Computed values

Q: What does HSE06 hybrid DFT give for trigonal Ir₂LaO₆ (P3̄1m)?
A: The size of the largest magnetic moment inside any iridium atomic sphere is 0.66 μB and the size of the largest magnetic moment inside any oxygen atomic sphere is 0.18 μB.

Q: What does r2SCAN meta-GGA give for monoclinic CuPdSe₄ (P2/c)?
A: The 450 nm reflectance is 49 %, the 550 nm reflectance is 47 %, the 633 nm reflectance is 48 % and the 650 nm reflectance is 48 %.

Q: What does r2SCAN meta-GGA give for NaZn4AsP2 (R-3m)?
A: The hull distance is 0.0 meV/atom, the E_coh is 2.46 eV atom⁻¹ and the theoretical density is 4.58 g/cm3.

Q: What does r2SCAN meta-GGA give for ε-ditungsten carbide?
A: The V/N is 12.5 Å^3/atom.

Task: estimate the r2SCAN meta-GGA result for tetragonal Ag₈Al₄Y (I4/mmm).
Answer: N_4d(EF) of Y in states/(eV·Y atom) 1.00, N_4d(EF) of Ag in states/(eV·Ag atom) 0.050 and N_3p(EF) of Al in states/(eV·Al atom) 0.33

Q: What does r²SCAN+U and HSE06 give for rhombohedral Cr₃FeO₈Zn₂ (R3̄m)?
A: The position of the strongest infrared absorption band is 473 1/cm, the infrared intensity IIR of the strongest IR-active phonon is 3808 km/mol, the combined IR intensity of all vibrational modes is 9343 km/mol and the highest polar longitudinal optical phonon frequency is 699 1/cm.

Task: estimate the HSE06 hybrid DFT result for monoclinic Ge₃O₈Zn₂ (C2/m) (temperature: 300).
Answer: largest eigenvalue of the κl tensor at 300 K (HSE06 + BTE) 16.92 W/m·K, direction-averaged LTC in the isotopically pure limit at 300 K (phonon BTE at the HSE06 level) 14.03 W/m·K, Γ_4ph/Γ_total of heat-carrying modes (300 K, BTE, HSE06) 4.3 %, HSE06 BTE mean free path Λ50 at 50% thermal conductivity accumulation at 300 K 94.4 nm, lattice thermal conductivity κa at 300 K (Boltzmann transport, HSE06 hybrid functional) 11.84 W/m·K and κ_lat along the b axis at 300 K from the phonon Boltzmann equation in HSE06 13.73 W/m·K

Task: estimate the HSE06+SOC result for monoclinic As₄Ni₃PdTiZr₂ (Pm).
Answer: relaxation-time-normalized conductivity at 300 K (undoped, third-highest principal value) 10 ×10¹⁸ per Ω m s, relaxation-time-normalized conductivity at 600 K (undoped, third-highest principal value) 12 ×10¹⁸ per Ω m s and relaxation-time-normalized conductivity at 900 K (undoped, third-highest principal value) 14 ×10¹⁸ per Ω m s